Crystal, Symmetry, Theory, "Energy of mixing ΔE_mix (reference states: MgIrRhAl and CdIrRhAl, both in space group F-43m) [meV atom⁻¹]"
Al2 Cd1 Ir2 Mg1 Rh2, P-4m2, PET-OMat-S (machine-learned potential), -0.500